{"compound": "trigonal BF7OS", "space_group": "No. 156", "method": "rev-vdW-DF2", "conventional cell volume [Å³]": 189.4, "number of formula units Z": 1}
{"compound": "monoclinic Cu16PSe24Sn7TaTe7Zn8", "space_group": "No. 8", "method": "HSEsol", "conventional cell volume (Z = 2) [Å³]": 3028}
{"compound": "wurtzite SZn", "method": "MS2", "conventional cell volume (4 atoms) [Å³]": 78.51}
{"compound": "trigonal N2WZr", "space_group": "No. 164", "method": "DFT-PBE", "conventional cell volume (4 atoms) [Å³]": 44.68}
{"compound": "cubic Al3N4Sc", "space_group": "No. 215", "method": "DFT-PBE", "conventional cell volume [Å³]": 92.86, "number of atoms in the cell": 8}
{"compound": "orthorhombic CdPb2S4Sn", "space_group": "No. 44", "method": "DFT-PBEsol", "conventional cell volume [Å³]": 763.0, "number of atoms in the cell": 32}
{"compound": "monoclinic Ba2O3Zn", "space_group": "No. 15", "method": "MACE-MPA-0 (machine-learned potential)", "conventional cell volume [Å³]": 879.6, "number of atoms in the cell": 48}
{"compound": "orthorhombic Ba3Ca3Sr2", "space_group": "No. 59", "method": "DFT-r2SCAN", "conventional cell volume [Å³]": 869.6, "number of atoms in the cell": 16}
{"compound": "orthorhombic AgZn4", "space_group": "No. 71", "method": "DFT-PBEsol", "conventional cell volume (Z = 2) [Å³]": 146.0}
{"compound": "trigonal AlGaP3Tl", "space_group": "No. 156", "method": "MACE-MPA-0 (machine-learned potential)", "conventional cell volume (Z = 1) [Å³]": 137.4, "volume per atom [Å³]": 22.90}
{"compound": "trigonal Au2Cd2MgY", "space_group": "No. 164", "method": "DFT-r2SCAN", "conventional cell volume (6 atoms) [Å³]": 127.0}
{"compound": "hexagonal CW", "space_group": "No. 186", "method": "DFT (LDA)", "conventional cell volume (Z = 2) [Å³]": 48.92}
{"compound": "monoclinic Mo2O8Pa", "space_group": "No. 8", "method": "DFT-r2SCAN", "conventional cell volume [Å³]": 379.7, "number of formula units Z": 2}
{"compound": "LiNbO3-type LiO3Ta", "method": "DFT-PBEsol", "conventional cell volume (hexagonal axes, Z = 6) [Å³]": 315.1}
{"compound": "CuAu-I ordered As2GaIn", "method": "PBE+D3(BJ)", "conventional cell volume (4 atoms) [Å³]": 102.7}
{"compound": "hexagonal MoN", "space_group": "No. 194", "method": "PET-MAD-S 1.6 (machine-learned potential)", "conventional cell volume [Å³]": 80.04, "number of formula units Z": 4, "volume per atom [Å³]": 10.01}